[r2SCAN] monoclinic TaSe2S [P2_1/m, #11]: formation energy = -0.78 eV/atom
[r2SCAN] half-Heusler ZrNiGe [F-43m, #216]: occupation n_4p per Ge atom = 3.2, germanium 4p band centre (filled states only, valence band top at zero) = -2.47 eV
[r2SCAN] monoclinic CoCu5 [C2/m, #12]: logarithmic volume derivative of the magnetic moment = 0.44, K = 162 GPa
[r2SCAN] rhombohedral Ba2Pt6InGa [R-3m, #166]: average QTAIM atomic volume of Ba = 27.4 Å^3, average QTAIM atomic volume of Pt = 24.1 Å^3, average QTAIM atomic volume of In = 19.0 Å^3, average QTAIM atomic volume of Ga = 12.5 Å^3
[r2SCAN] monoclinic Ca8CuSn2 [C2/m, #12]: unscreened Drude plasma frequency ħω_p = 2.18 eV, smallest principal Drude plasma energy ħω_p = 1.64 eV, lowest plasmon excitation energy = 10.73 eV, −ε′/ε″ (633 nm) = 0.03, solar-weighted absorptance of an optically thick sample = 49 %, luminous transmittance of a 10 nm thick film = 36 %
[r2SCAN] SrZnOS [P63mc]: upper limit of the phonon spectrum = 618 cm⁻¹, phonon band centre = 229 cm⁻¹, Debye temperature from the mean phonon frequency = 438 K, widest phononic band gap = 102 cm⁻¹, E_ZPE = 42.5 meV per atom, specific heat capacity at constant volume cV (T = 298 K) = 0.438 J g⁻¹ K⁻¹
[SevenNet-0 (machine-learned potential)] cubic Sr2CdSeO6 [Fm-3m, #225]: V/N = 13.2 Å³/atom
[r2SCAN] cubic PtAlSi [F-43m, #216]: occupation n_5d per Pt atom = 9.0, band center ε_5d − EF of occupied Pt states = -4.76 eV, occupation n_3p per Al atom = 2.0, band center ε_3p − EF of occupied Al states = -4.57 eV, occupation n_3p per Si atom = 2.8, band center ε_3p − EF of occupied Si states = -4.07 eV
[r2SCAN] trigonal Ba3CaP2N6 [P-3m1, #164]: ∂Eg/∂p = 35.6 meV/GPa, calculated band gap volume deformation potential = -2.41 eV, calculated dE_g^dir/d ln V = -2.41 eV, K = 67.8 GPa
[r2SCAN+rVV10] Co4Pd [R-3m], (01-15) surface: surface energy = 2.16 J/m2
[r2SCAN+rVV10] Pm (0001) on Nb (110): work per unit area to separate the interface into two free surfaces = 2.83 J/m2, shortest interfacial contact distance = 2.92 Å, contact potential difference V_CPD = -1.36 eV
[r2SCAN+rVV10] tetragonal TeSe [I4/m, #87]: unscreened Drude plasma frequency ħω_p = 5.93 eV, smallest principal Drude plasma energy ħω_p = 2.26 eV, lowest plasmon excitation energy = 6.31 eV, −ε′/ε″ (633 nm) = 0.46, solar-weighted absorptance of an optically thick sample = 35 %
[r2SCAN+U] RaNiOsO6 [P312]: E_above_hull = 23 meV per atom, density = 6.89 g/cm3, ΔEf with SOC = -1.636 eV/atom
[PBEsol] TiSi3O8 [Pmmm]: V/N = 8.5 Å³/atom
[MACE-MPA-0 (machine-learned potential)] BaCu2Se2 [Pnma], +2.4% biaxial strain in the (001) plane, other dimensions held: strain energy per atom = 8.813 meV per atom, half-trace of the in-plane stress tensor (compression negative) = 2.462 GPa
[r2SCAN] tetragonal MgPt7In2P2 [I4/mmm, #139]: electric field gradient (EFG) Vzz at magnesium nuclei = 0.11 ×10²¹ V/m², ηQ(Mg) = 0.00, Mg NQCC (absolute value) = 0.537 MHz, position of the highest-frequency peak in the magnesium NQR spectrum = 0.161 MHz, electric field gradient (EFG) Vzz at indium nuclei = 3.24 ×10²¹ V/m², ηQ(In) = 0.00